Computed values

Within r2SCAN meta-GGA, La2Cd9Bi8 in Pm, monoclinic is found to have a net magnetic moment of 0.00 μB per formula unit. Ti2MnFe in P4/mmm, tetragonal was studied in DFT (PBE), where its net magnetic moment equals 0.54 μB per formula unit. Within r2SCAN meta-GGA, Co2FeAl in Fm-3m is found to have a magnetic moment of 5.01 μB/formula unit. Within LDA+SOC, IrCo in Fddd (remark: another spin order may be lower) is found to have a magnetic moment of 0.79 μB per formula unit. CoInSn2 in I4/mmm, tetragonal was studied in r2SCAN meta-GGA, where its total magnetic moment per formula unit equals 0.00 Bohr magnetons. K3Cu3As2 in R-3m, rhombohedral was studied in r2SCAN+rVV10, where its magnetic moment equals 0.00 μB per formula unit. Within r2SCAN+rVV10, In2SnSe in P-3m1, trigonal is found to have a magnetic moment of 0.00 μB/formula unit. Ni2PdCl6 in P2_1/m, monoclinic was studied in DFT (PBE), where its magnetic moment per formula unit equals 6.00 μB. NaLa2TaO6 in P2_1/c, monoclinic was studied in HSE06 hybrid DFT, where its magnetic moment equals 0.00 μB/formula unit. CaNiOS in Pmmm was studied in DFT (PBE) (remark: another spin order may be lower), where its total spin moment equals 0.93 μB per formula unit. Within r2SCAN+rVV10, Bi2Ir2O7 in Fd-3m, cubic is found to have a net magnetic moment of 0.00 μB/formula unit. Na2NiVF7 in Imma, orthorhombic was studied in r2SCAN meta-GGA (remark: the magnetic order is undecided), where its magnetic moment per formula unit equals 0.00 μB.